Calculated properties

With r²SCAN+rVV10, harmonic, we obtain for ordered NbPtIn₀.₇₅Ga₀.₂₅ in P4̄3m a r2SCAN ratio of the top to the bottom of the first phonon gap (1 if gapless) of 1, a r2SCAN ZPE of 30.0 meV/atom and an entropy of lattice vibrations at 298 K at the r2SCAN level of 100.8 J/(mol K).
Calculations on melt-quenched amorphous Si₀.₆₃Ca₀.₃₇O₀.₆₈₄N₀.₆₃₁ with r²SCAN+rVV10 (remark: a learned potential made the glass) yield a phonon entropy at 300 K of 1.80 k_B per atom and a zero-point energy (ZPE) of 92.6 meV/atom.
Calculations on cobaltous sulfide (CoS) in P4/nmm with r²SCAN+rVV10 yield an energy above hull (E_hull) of 134 meV/atom, a cohesive energy (E_coh) of 4.39 eV per atom, a DOS at E_F of 0.53 per eV per atom, a bare Sommerfeld coefficient of 2.50 mJ/(mol K²) and a mass density of 4.82 g cm⁻³. In the lab, CoS (P63/mmc) shows a cohesive energy of 805 kJ/mol (heats of formation) and a density of 5.95 g/cm³.
Calculations on FeLaSi₃ in Fmm2 with PBEsol+DMFT yield an electronic heat capacity coefficient of 5.695 mJ/(mol K²).
With r²SCAN, we obtain for MnNd₂BaS₅ in I4/mcm a C_v(50 K) of 75.6 J/(mol K), a C_v(100 K) of 144.9 J/(mol K), a C_v(200 K) of 194.4 J/(mol K), a C_v(298 K) of 209.7 J/(mol K), a C_v(600 K) of 220.5 J/(mol K) and a C_v(1000 K) of 223.2 J/(mol K).
Calculations on V2MoO6 in P-31m with PBEsol+DMFT yield an electronic heat capacity coefficient of 81.288 mJ/(mol K²).
With PBEsol+DMFT, we obtain for ZrPtPd4 in F-43m an electronic heat capacity coefficient of 9.942 mJ/(mol K²).
With PBEsol+DMFT, we obtain for Al₆AgNiPt₂ in P3m1 an electronic heat capacity coefficient of 4.88 mJ/(mol K²).
Calculations on SrAu2ZnGa in I-4m2 with r²SCAN yield an energy above hull (E_hull) of 8 meV/atom, a cohesive energy (E_coh) of 3.18 eV per atom, a DOS at E_F of 0.44 per eV per atom, a bare Sommerfeld coefficient of 5.20 mJ/(mol K²), a mass density of 9.50 g cm⁻³ and an E_form (SOC) of -0.608 eV per atom.
Calculations on L-Mg₂NF with r²SCAN yield a vibrational entropy S_vib at T = 50 K of 2.0 J/(mol K), a vibrational entropy S_vib at T = 100 K of 12.0 J/(mol K), a vibrational entropy S_vib at T = 200 K of 42.0 J/(mol K), a vibrational entropy S_vib at T = 298 K of 69.6 J/(mol K), a vibrational entropy S_vib at T = 600 K of 130.0 J/(mol K) and a vibrational entropy S_vib at T = 1000 K of 178.8 J/(mol K).
Calculations on A15 PbV₃ with PBEsol+DMFT yield an electronic heat capacity coefficient of 19.080 mJ/(mol K²).
Calculations on Pd₂FeSeS in Ima2 with PBEsol+DMFT yield an electronic heat capacity coefficient of 8.200 mJ/(mol K²).
With PBEsol+DMFT, we obtain for a (001)-oriented surface of NiRh₂ in Pmmn (15.5 Å film) an electronic heat capacity coefficient of 23.661 mJ/(mol K²).
Calculations on a (001)-oriented surface of In₆Co₄Ca in I4̄2m (9.5 Å film) with PBEsol+DMFT yield an electronic heat capacity coefficient of 61.54 mJ/(mol K²).
Calculations on InB2N2P in I-4m2 with PBEsol yield a 298.15 K entropy of 81.96 J/(mol K).
With PBEsol, we obtain for MgPd2Ga in Fm-3m a lowest zone-center optical phonon frequency (negative if imaginary) of 119.7 cm-1, a mean coefficient of linear thermal expansion at T = 300 K of 15.29 ×10⁻⁶ K⁻¹, a Grüneisen parameter at 300 K of 2.380, a heat capacity at 300 K under constant pressure of 98.24 J/(mol K) and a 298.15 K entropy of 144.12 J/(mol K).
Calculations on PtTe₂F in C2/m with r²SCAN+rVV10 yield a C_v(50 K) of 35.2 J/(mol K), a C_v(100 K) of 68.8 J/(mol K), a C_v(200 K) of 89.2 J/(mol K), a C_v(298 K) of 94.4 J/(mol K), a C_v(600 K) of 98.4 J/(mol K) and a C_v(1000 K) of 99.2 J/(mol K).
Calculations on Ga₅Pt in P2₁/m with r²SCAN yield an energy above hull (E_hull) of 0.0 meV/atom, a cohesive energy (E_coh) of 3.64 eV per atom, a DOS at E_F of 0.26 per eV per atom, a bare Sommerfeld coefficient of 3.60 mJ/(mol K²), a mass density of 8.62 g cm⁻³ and an E_form (SOC) of -0.317 eV per atom.
With r²SCAN, harmonic, we obtain for ordered Sn₀.₂₅Ge₀.₅Si₀.₂₅ in P4̄m2 a r2SCAN ratio of the top to the bottom of the first phonon gap (1 if gapless) of 1.28, a r2SCAN ZPE of 37.7 meV/atom, an entropy of lattice vibrations at 298 K at the r2SCAN level of 31.0 J/(mol K) and a r2SCAN harmonic volumetric specific heat at 298 K of 1.519 MJ/(m³·K).
With r²SCAN, we obtain for PdPt8Al2 in C2/m an energy above hull (E_hull) of 40 meV/atom, a cohesive energy (E_coh) of 5.66 eV per atom, a DOS at E_F of 0.66 per eV per atom, a bare Sommerfeld coefficient of 17.2 mJ/(mol K²), a mass density of 17.41 g cm⁻³ and an E_form (SOC) of -0.485 eV per atom.
With r²SCAN, we obtain for VCr₂Tl₂Se₆ in C2/m an energy above hull (E_hull) of 33 meV/atom, a cohesive energy (E_coh) of 3.57 eV per atom, a DOS at E_F of 0.29 per eV per atom, a bare Sommerfeld coefficient of 7.6 mJ/(mol K²), a mass density of 6.39 g cm⁻³ and an E_form (SOC) of -0.726 eV per atom.
With r²SCAN, we obtain for Co₂Y₃Si₇ in Cmmm an energy above hull (E_hull) of 47 meV/atom, a cohesive energy (E_coh) of 5.17 eV per atom, a DOS at E_F of 0.46 per eV per atom, a bare Sommerfeld coefficient of 13.1 mJ/(mol K²) and a mass density of 4.89 g cm⁻³.
With r²SCAN, we obtain for Ga₃CoSc₈ in P6₃mc an energy above hull (E_hull) of 0.0 meV/atom, a cohesive energy (E_coh) of 4.29 eV per atom, a DOS at E_F of 0.13 per eV per atom, a bare Sommerfeld coefficient of 3.7 mJ/(mol K²) and a mass density of 4.34 g cm⁻³.
With r²SCAN, we obtain for NiNb₄Ge in P4/mcc an energy above hull (E_hull) of 38 meV/atom, a cohesive energy (E_coh) of 6.01 eV per atom, a DOS at E_F of 0.89 per eV per atom, a bare Sommerfeld coefficient of 12.66 mJ/(mol K²) and a mass density of 8.52 g cm⁻³.